DFT results

Nb2SiS10 [P21212, no. 18] | r2SCAN+rVV10 | net magnetic moment 0.00 μB per formula unit
Sr2Lu6O11 [C2/m, no. 12] | DFT-r2SCAN | net magnetic moment 0.00 μB per formula unit